Simulation summary

1. CuFe(BO₃)₂ (R3̄): r2SCAN+U total magnetic moment per formula unit 3.0 μB
2. SrRu2B2 (Fddd): r2SCAN total magnetic moment per formula unit 0.00 μB
3. EuCuSF (P4/nmm): TASK total magnetic moment per formula unit 7.0 μB
4. CoPtNi₂ (I4/mmm): optB88-vdW total magnetic moment per formula unit 3.36 μB
5. Mn₂FeSi (F4̄3m): HSE03 (remark: not the ground state) total magnetic moment per formula unit 10.62 μB
6. Sr3Hf2O7 (Ccce): r2SCAN total magnetic moment per formula unit 0.00 μB
7. Na2TlGaPo4 (I-4): HSE06+D3 total magnetic moment per formula unit 0.00 μB
8. FeInGaO₄ (R3m): PBE (remark: not the ground state) total magnetic moment per formula unit 4.16 μB
9. KLaGeSe₄ (P2₁): r2SCAN+rVV10 total magnetic moment per formula unit 0.00 μB
10. Cu₂CoMnO₄ (I4̄m2): PW91 (remark: another spin order may be lower) total magnetic moment per formula unit 5.37 μB
11. YBi(PO₄)₂ (I4̄m2): r2SCAN total magnetic moment per formula unit 0.00 μB
12. Ta₁₀Rh₅H₄ (P4₂/mnm): r2SCAN+rVV10 total magnetic moment per formula unit 0.00 μB
13. CaLa₃Mg₅ (Pm): r2SCAN total magnetic moment per formula unit 0.00 μB
14. Ag₂HgSiSeS₃ (Cm): HSE06 total magnetic moment per formula unit 0.00 μB
15. LaAuSiH (P3m1): PBEsol total magnetic moment per formula unit 0.00 μB
16. MnVCo₆Ga₄ (C2/m): PBEsol+SOC (remark: another spin order may be lower) total magnetic moment per formula unit 6.23 μB